Compound  Symmetry  System  Theory  Isomer shift of ¹¹⁹Sn [mm/s]
tin sulfide (Sn5S6)  C2/m  element: Sn  r²SCAN+rVV10, calibrated  3.10